Computed values

Q: What does HSE06 hybrid DFT give for BeZn4S4Te (R3m) (uniaxial strain ∥ [11-20]: -1.2%)?
A: The frequency of the lowest Γ-point optical mode (negative values denote imaginary frequencies) is 38.12 1/cm.

Task: estimate the DFT (PBEsol) result for Al2BP3 (P3m1) (uniaxial strain ∥ [0001]: +2%).
Answer: frequency of the lowest Γ-point optical mode (negative values denote imaginary frequencies) 92.17 1/cm, mean κ_lat (T = 300 K) 31.53 W/(m K), basal-plane (⊥ c) lattice thermal conductivity at T = 300 K 31.70 W/(m K), c-axis lattice thermal conductivity at 300 K 31.21 W/(m K) and average κL at 300 K (isotopically pure) 31.67 W/(m K)

Task: estimate the DFT (PBEsol) result for AlTeSe (P1) (keeping the ScTeSe lattice).
Answer: frequency of the lowest Γ-point optical mode (negative values denote imaginary frequencies) 56.82 1/cm

Q: What does optB88-vdW give for GaAlBi2 (I-42d)?
A: The frequency of the lowest Γ-point optical mode (negative values denote imaginary frequencies) is 42.65 1/cm.

Task: estimate the DFT (PBEsol) result for dititanium nitride (R-3m).
Answer: frequency of the lowest Γ-point optical mode (negative values denote imaginary frequencies) 234.5 1/cm

Q: What does r2SCAN meta-GGA give for HfZrCo2As2 (P-4m2) (keeping the HfZrIr2As2 lattice)?
A: The frequency of the lowest Γ-point optical mode (negative values denote imaginary frequencies) is 99.68 1/cm.

Q: What does r2SCAN meta-GGA give for In4GaP3As2 (Imm2)?
A: The frequency of the lowest Γ-point optical mode (negative values denote imaginary frequencies) is 47.23 1/cm, the mean κ_lat (T = 300 K) is 20.44 W/(m K) and the average κL at 300 K (isotopically pure) is 20.54 W/(m K).

Q: What does optPBE-vdW give for BaZn2Al2 (P4/mmm)?
A: The frequency of the lowest Γ-point optical mode (negative values denote imaginary frequencies) is 105.3 1/cm.

Q: What does DFT (PBEsol) give for HfNb2O4 (I41/amd) (keeping the HfV2O4 lattice)?
A: The frequency of the lowest Γ-point optical mode (negative values denote imaginary frequencies) is -220.1 1/cm.

Q: What does MACE-MPA-0 (machine-learned potential) give for Sn4GeTe5 (R-3m)?
A: The frequency of the lowest Γ-point optical mode (negative values denote imaginary frequencies) is -37.46 1/cm.

Q: What does rVV10 give for InGa3Te3S (P3m1) (-1% biaxial strain in the (0001) plane)?
A: The frequency of the lowest Γ-point optical mode (negative values denote imaginary frequencies) is 17.25 1/cm.

Task: estimate the rVV10 result for Ge3S3SeTe2 (P31m).
Answer: frequency of the lowest Γ-point optical mode (negative values denote imaginary frequencies) -63.83 1/cm